Computed values

When CuCoZr2 (P2_1/m, monoclinic) is calculated with DFT (r2SCAN) (remark: metallic, and in good metals electrons carry most of the heat), the K/G is 3.58, the P-wave velocity VP is 4.76 km/s, the transverse acoustic velocity is 2.15 km/s, the average speed of sound is 2.42 km/s, the TD is 281 K and the amorphous limit of the lattice thermal conductivity is 0.76 W m⁻¹ K⁻¹.

When palmierite (potassium lead sulfate) is calculated with DFT (r2SCAN), the K/G is 2.11, the P-wave velocity VP is 4.23 km/s, the transverse acoustic velocity is 2.28 km/s, the average speed of sound is 2.54 km/s, the TD is 314 K and the amorphous limit of the lattice thermal conductivity is 0.84 W m⁻¹ K⁻¹.

When A15 Ta3Sb is calculated with DFT (r2SCAN) (remark: metallic, and in good metals electrons carry most of the heat), the K/G is 2.18, the P-wave velocity VP is 4.62 km/s, the transverse acoustic velocity is 2.47 km/s, the average speed of sound is 2.75 km/s, the TD is 311 K and the amorphous limit of the lattice thermal conductivity is 0.77 W m⁻¹ K⁻¹.

When InAlSn2 (P4/mmm) is calculated with DFT (r2SCAN) (remark: metallic, and in good metals electrons carry most of the heat), the K/G is 6.93, the P-wave velocity VP is 2.95 km/s, the transverse acoustic velocity is 1.02 km/s, the average speed of sound is 1.17 km/s, the TD is 119 K and the amorphous limit of the lattice thermal conductivity is 0.33 W m⁻¹ K⁻¹.

We ran r2SCAN+rVV10 on GaMgAgSe3 (Cm, monoclinic) and found that its K/G is 3.67, its P-wave velocity VP is 3.96 km/s, its transverse acoustic velocity is 1.77 km/s, its average speed of sound is 2.00 km/s, its TD is 203 K and its amorphous limit of the lattice thermal conductivity is 0.49 W m⁻¹ K⁻¹.

We ran DFT (r2SCAN) on Eu2Si (Pnma) and found that its K/G is 2.06, its P-wave velocity VP is 2.95 km/s, its transverse acoustic velocity is 1.60 km/s, its average speed of sound is 1.78 km/s, its TD is 173 K and its amorphous limit of the lattice thermal conductivity is 0.36 W m⁻¹ K⁻¹.

When MoHfO4 (I4_1/amd, tetragonal) is calculated with r2SCAN+U, the K/G is 1.91, the P-wave velocity VP is 7.25 km/s, the transverse acoustic velocity is 4.02 km/s, the average speed of sound is 4.48 km/s, the TD is 610 K and the amorphous limit of the lattice thermal conductivity is 1.8 W m⁻¹ K⁻¹.

We ran r2SCAN+rVV10 on C10H14B2CdCl4N2O4 (P-1, triclinic) and found that its K/G is 2.64, its P-wave velocity VP is 3.93 km/s, its transverse acoustic velocity is 1.97 km/s, its average speed of sound is 2.21 km/s, its TD is 297 K and its amorphous limit of the lattice thermal conductivity is 0.89 W m⁻¹ K⁻¹.

When IrRuSi2 (Cm, monoclinic) is calculated with DFT (r2SCAN) (remark: metallic, and in good metals electrons carry most of the heat), the K/G is 2.27, the P-wave velocity VP is 6.10 km/s, the transverse acoustic velocity is 3.21 km/s, the average speed of sound is 3.59 km/s, the TD is 456 K and the amorphous limit of the lattice thermal conductivity is 1.3 W m⁻¹ K⁻¹.

We ran DFT (r2SCAN) on RhCo2Cr (I-4m2, tetragonal) (remark: metallic, and in good metals electrons carry most of the heat) and found that its K/G is 1.67, its P-wave velocity VP is 5.83 km/s, its transverse acoustic velocity is 3.36 km/s, its average speed of sound is 3.73 km/s, its TD is 482 K and its amorphous limit of the lattice thermal conductivity is 1.3 W m⁻¹ K⁻¹.

We ran DFT (r2SCAN) on Al2Ba3Si4 (C2/m, monoclinic) (remark: metallic, and in good metals electrons carry most of the heat) and found that its K/G is 1.31, its P-wave velocity VP is 5.24 km/s, its transverse acoustic velocity is 3.22 km/s, its average speed of sound is 3.56 km/s, its TD is 354 K and its amorphous limit of the lattice thermal conductivity is 0.73 W m⁻¹ K⁻¹.

We ran DFT (r2SCAN) on AuNi8Zr3 (P3m1, trigonal) (remark: metallic, and in good metals electrons carry most of the heat) and found that its K/G is 2.42, its P-wave velocity VP is 5.48 km/s, its transverse acoustic velocity is 2.83 km/s, its average speed of sound is 3.17 km/s, its TD is 397 K and its amorphous limit of the lattice thermal conductivity is 1.1 W m⁻¹ K⁻¹.

When Sn4Y10C3 (I4/mmm, tetragonal) is calculated with DFT (r2SCAN) (remark: metallic, and in good metals electrons carry most of the heat), the K/G is 1.46, the P-wave velocity VP is 5.21 km/s, the transverse acoustic velocity is 3.12 km/s, the average speed of sound is 3.45 km/s, the TD is 354 K and the amorphous limit of the lattice thermal conductivity is 0.75 W m⁻¹ K⁻¹.

We ran DFT (r2SCAN) on Cu5Rh (C2/m, monoclinic) (remark: metallic, and in good metals electrons carry most of the heat) and found that its K/G is 3.20, its P-wave velocity VP is 5.09 km/s, its transverse acoustic velocity is 2.39 km/s, its average speed of sound is 2.69 km/s, its TD is 351 K and its amorphous limit of the lattice thermal conductivity is 1.1 W m⁻¹ K⁻¹.

We ran DFT (r2SCAN) on AgNbWO6 (P-31c) and found that its K/G is 3.09, its P-wave velocity VP is 4.20 km/s, its transverse acoustic velocity is 2.00 km/s, its average speed of sound is 2.25 km/s, its TD is 283 K and its amorphous limit of the lattice thermal conductivity is 0.82 W m⁻¹ K⁻¹.

When LaFe5 (P6/mmm) is calculated with DFT (r2SCAN) (remark: metallic, and in good metals electrons carry most of the heat), the K/G is 2.13, the P-wave velocity VP is 4.77 km/s, the transverse acoustic velocity is 2.57 km/s, the average speed of sound is 2.87 km/s, the TD is 339 K and the amorphous limit of the lattice thermal conductivity is 0.87 W m⁻¹ K⁻¹.

When Cu2ZrHfGe4 (P4mm, tetragonal) is calculated with DFT (r2SCAN) (remark: metallic, and in good metals electrons carry most of the heat), the K/G is 1.64, the P-wave velocity VP is 5.17 km/s, the transverse acoustic velocity is 3.00 km/s, the average speed of sound is 3.33 km/s, the TD is 390 K and the amorphous limit of the lattice thermal conductivity is 0.97 W m⁻¹ K⁻¹.

When AgCo2Sc3 (P4/mmm, tetragonal) is calculated with DFT (r2SCAN) (remark: metallic, and in good metals electrons carry most of the heat), the K/G is 1.85, the P-wave velocity VP is 5.23 km/s, the transverse acoustic velocity is 2.93 km/s, the average speed of sound is 3.26 km/s, the TD is 378 K and the amorphous limit of the lattice thermal conductivity is 0.93 W m⁻¹ K⁻¹.

When VNb2Mg2O8 (C2/c, monoclinic) is calculated with r2SCAN+U, the K/G is 2.24, the P-wave velocity VP is 7.15 km/s, the transverse acoustic velocity is 3.78 km/s, the average speed of sound is 4.23 km/s, the TD is 563 K and the amorphous limit of the lattice thermal conductivity is 1.6 W m⁻¹ K⁻¹.

We ran DFT (r2SCAN) on CuCoZr4P2 (Pm, monoclinic) (remark: metallic, and in good metals electrons carry most of the heat) and found that its K/G is 1.66, its P-wave velocity VP is 6.36 km/s, its transverse acoustic velocity is 3.68 km/s, its average speed of sound is 4.08 km/s, its TD is 474 K and its amorphous limit of the lattice thermal conductivity is 1.2 W m⁻¹ K⁻¹.

When V2Ba2Te2O11 (P2_1/m, monoclinic) is calculated with DFT (r2SCAN), the K/G is 1.95, the P-wave velocity VP is 3.99 km/s, the transverse acoustic velocity is 2.20 km/s, the average speed of sound is 2.46 km/s, the TD is 288 K and the amorphous limit of the lattice thermal conductivity is 0.73 W m⁻¹ K⁻¹.

We ran DFT (r2SCAN) on K2LuIrO6 (Fm-3m) (remark: metallic, and in good metals electrons carry most of the heat) and found that its K/G is 1.69, its P-wave velocity VP is 6.06 km/s, its transverse acoustic velocity is 3.49 km/s, its average speed of sound is 3.87 km/s, its TD is 484 K and its amorphous limit of the lattice thermal conductivity is 1.3 W m⁻¹ K⁻¹.

We ran DFT (r2SCAN) on Cs4UO11C3 (C2/c, monoclinic) and found that its K/G is 2.33, its P-wave velocity VP is 2.93 km/s, its transverse acoustic velocity is 1.53 km/s, its average speed of sound is 1.71 km/s, its TD is 191 K and its amorphous limit of the lattice thermal conductivity is 0.47 W m⁻¹ K⁻¹.

We ran r2SCAN+rVV10 on K2TeSe3 (P21/c) and found that its K/G is 2.17, its P-wave velocity VP is 2.46 km/s, its transverse acoustic velocity is 1.31 km/s, its average speed of sound is 1.46 km/s, its TD is 134 K and its amorphous limit of the lattice thermal conductivity is 0.27 W m⁻¹ K⁻¹.

We ran DFT (r2SCAN) on Na3Cu(NO3)(P2O7)·3H2O (P2_1/m, monoclinic) and found that its K/G is 1.84, its P-wave velocity VP is 4.75 km/s, its transverse acoustic velocity is 2.66 km/s, its average speed of sound is 2.96 km/s, its TD is 400 K and its amorphous limit of the lattice thermal conductivity is 1.1 W m⁻¹ K⁻¹.

We ran DFT (r2SCAN) on Ca2CoCu3Ge4 (P-4m2) (remark: metallic, and in good metals electrons carry most of the heat) and found that its K/G is 2.09, its P-wave velocity VP is 4.81 km/s, its transverse acoustic velocity is 2.60 km/s, its average speed of sound is 2.90 km/s, its TD is 336 K and its amorphous limit of the lattice thermal conductivity is 0.84 W m⁻¹ K⁻¹.

When Fe2USi2 (I4/mmm, tetragonal) is calculated with DFT (r2SCAN) (remark: metallic, and in good metals electrons carry most of the heat), the K/G is 3.37, the P-wave velocity VP is 4.47 km/s, the transverse acoustic velocity is 2.06 km/s, the average speed of sound is 2.32 km/s, the TD is 277 K and the amorphous limit of the lattice thermal conductivity is 0.77 W m⁻¹ K⁻¹.

We ran r2SCAN+rVV10 on KFe4HC13O13 (Cc) and found that its K/G is 2.12, its P-wave velocity VP is 3.33 km/s, its transverse acoustic velocity is 1.79 km/s, its average speed of sound is 2.00 km/s, its TD is 248 K and its amorphous limit of the lattice thermal conductivity is 0.67 W m⁻¹ K⁻¹.

We ran DFT (r2SCAN) on Al3Ir2Ba (Cmcm, orthorhombic) (remark: metallic, and in good metals electrons carry most of the heat) and found that its K/G is 2.11, its P-wave velocity VP is 4.64 km/s, its transverse acoustic velocity is 2.50 km/s, its average speed of sound is 2.79 km/s, its TD is 308 K and its amorphous limit of the lattice thermal conductivity is 0.73 W m⁻¹ K⁻¹.

When calcium magnesium nitride (CaMg2N2) (P-3m1, trigonal) is calculated with DFT (r2SCAN), the K/G is 1.35, the P-wave velocity VP is 8.62 km/s, the transverse acoustic velocity is 5.26 km/s, the average speed of sound is 5.81 km/s, the TD is 735 K and the amorphous limit of the lattice thermal conductivity is 1.9 W m⁻¹ K⁻¹.

We ran DFT (r2SCAN) on Ga5Ir6Ni (Immm, orthorhombic) (remark: metallic, and in good metals electrons carry most of the heat) and found that its K/G is 2.75, its P-wave velocity VP is 4.83 km/s, its transverse acoustic velocity is 2.39 km/s, its average speed of sound is 2.68 km/s, its TD is 334 K and its amorphous limit of the lattice thermal conductivity is 0.94 W m⁻¹ K⁻¹.

We ran DFT (r2SCAN) on La3NiIn5 (P-62m) (remark: metallic, and in good metals electrons carry most of the heat) and found that its K/G is 1.73, its P-wave velocity VP is 3.83 km/s, its transverse acoustic velocity is 2.19 km/s, its average speed of sound is 2.43 km/s, its TD is 242 K and its amorphous limit of the lattice thermal conductivity is 0.51 W m⁻¹ K⁻¹.